First-principles data

Within r²SCAN, AlYNi metallic glass (atomic ratio Al:Y:Ni = 88:6.4:5.6) (remark: a learned potential made the glass) is found to have a vibrational entropy at 300 K of 3.40 k_B per atom and a zero-point energy of 40.1 meV/atom. TiVRuAl (F-43m) was studied in r²SCAN, where its energy above hull equals 46 meV/atom, its cohesive energy equals 5.37 eV/atom, its states at Fermi level equals 0.77 per eV per atom, its unenhanced Sommerfeld coefficient equals 7.20 mJ/(mol K²) and its density equals 6.50 g/cm³. Y11Rh4In9 (Cmmm) was studied in r²SCAN, where its energy above hull equals 0.0 meV/atom, its cohesive energy equals 4.47 eV/atom, its states at Fermi level equals 0.50 per eV per atom, its unenhanced Sommerfeld coefficient equals 28.6 mJ/(mol K²) and its density equals 6.91 g/cm³. Within PBEsol+DMFT, Ti2WMoSe8 (Cm) is found to have an electronic heat capacity coefficient γ of 18.16 mJ/(mol K²). Within PBEsol+DMFT, Mn23C6 (Fm-3m) (at 1.5 GPa) is found to have an electronic heat capacity coefficient γ of 159.56 mJ/(mol K²). Within r2SCAN+rVV10, Y2SnSe (R-3m) is found to have an energy above hull of 35 meV/atom, a cohesive energy of 5.18 eV/atom, a states at Fermi level of 0.24 per eV per atom, an unenhanced Sommerfeld coefficient of 2.28 mJ/(mol K²), a density of 5.78 g/cm³ and a formation energy with spin-orbit coupling of -1.473 eV/atom. Ta2S3 (P6322) was studied in r²SCAN, where its vibrational entropy (50 K) equals 8.5 J/(mol K), its vibrational entropy (100 K) equals 32.5 J/(mol K), its vibrational entropy (200 K) equals 83.5 J/(mol K), its vibrational entropy (298 K) equals 124.0 J/(mol K), its vibrational entropy (600 K) equals 204.5 J/(mol K) and its vibrational entropy (1000 K) equals 267.0 J/(mol K). Ba2TaO4 (I4/mmm) was studied in r²SCAN, where its energy above hull equals 37 meV/atom, its cohesive energy equals 6.39 eV/atom, its states at Fermi level equals 0.29 per eV per atom, its unenhanced Sommerfeld coefficient equals 4.69 mJ/(mol K²), its density equals 7.70 g/cm³ and its formation energy with spin-orbit coupling equals -3.048 eV/atom.